Simulation summary

Q: What does PET-MAD-S 1.6 (machine-learned potential) give for NbTaSi2 (Amm2) (remark: doubtful: it relaxed to a cell whose proportions differ from the given one's by over 8%)?
A: The conventional cell volume is 127.9 Å³ and the number of atoms in the cell is 8.

Task: estimate the MACE-MPA-0+D3(BJ) (machine-learned potential) result for Ga3Al3Te2SeS3 (P31m).
Answer: unit cell volume 305.9 Å³ and number of formula units Z 1

Q: What does DFT-PBE give for RhIr2 (I4/mmm)?
A: The volume of the unit cell (6 atoms) is 86.04 Å³.

Q: What does DFT-r2SCAN give for Sr2Ir2AlSi (P4mm)?
A: The cell volume is 142.7 Å³, the number of formula units Z is 1 and the volume per atom is 23.78 Å³.